DFT results

With r2SCAN+rVV10, we obtain for P63/mmc SrCuAs(10-12) on F-43m CdS(110) a W<sub>sep</sub> of 1.30 J/m2, a shortest distance across the interface of 2.44 Å and an interface dipole potential step ΔV of -1.27 eV.
Calculations on a (0001) film of Mg4PdZn2 (about 7 Å thick (on the ordered crystal's own axes), with In for the outermost Mg) with HSE yield a vacuum work function of 4.49 eV.
With r²SCAN, we obtain for MgHfPdPt (F-43m) a reflectance (λ = 450 nm) of 33 %, a reflectance (λ = 550 nm) of 40 %, a reflectance (λ = 633 nm) of 63 % and a reflectance (λ = 650 nm) of 65 %.
Calculations on a neutral Ta vacancy in Ti5TaAl2C4 (P-3m1) (48-atom cell) with AM05 yield a DOS within ~0.4 eV of E<sub>F</sub> of 0.304 states/eV per atom.
Calculations on CaTeO<sub>3</sub> (P2<sub>1</sub>) with r²SCAN yield a band center of the strongest IR absorption of 690 cm-1, a band strength A of the most intense IR absorption of 296 km/mol, a sum of IR intensities of 2672 km/mol and a highest polar LO phonon frequency of 805 cm-1.
Calculations on C<sub>13</sub>H<sub>18</sub>N<sub>2</sub>O<sub>7</sub> (P1) with r2SCAN+rVV10 shifted to the HSE06 gap yield an index of refraction at 589 nm along a principal axis tilted 41° from a of 1.51, an index of refraction at 14° to the b-axis for a wavelength of 589 nm of 1.67 and an index of refraction at 589 nm along a principal axis tilted 49° from a of 1.79.
With HSE12s+SOC, we obtain for Sr<sub>4</sub>GeSi<sub>3</sub> (Pmm2) a calculated band-gap energy of 0.00 eV.
With r2SCAN with HSE06 band edges, we obtain for substitutional O on the N site in CaMg<sub>2</sub>N<sub>2</sub> (P-3m1) a (+/0) donor level above the valence band of 3.24 eV and a (+/0) donor level below the conduction band of 0.02 eV.
With GGA-PBEsol, we obtain for substitutional Bi on the Sb site in LaYSbTe (R3m) (1-in-7 replacement) a substitution energy E<sub>sub</sub> of 0.53 eV.
With r2SCAN+rVV10, we obtain for Na2UTe3 (C2/m) a saturation magnetization of 0.12 T and an electron spin polarisation at ε<sub>F</sub> of 100 %.
With PET-OMAD-S (machine-learned potential), we obtain for MgPb<sub>2</sub>S<sub>3</sub> (Immm) a bulk modulus B of 58 GPa.
With r2SCAN+rVV10 with HSE06 band edges, we obtain for interstitial S in Sr<sub>4</sub>Se<sub>3</sub>S (P4/mmm) an unpaired electron number in the q = +1 state of 1, an unpaired electron number in the q = 0 state of 0.00 and an unpaired electron number in the q = -2 state of 0.00.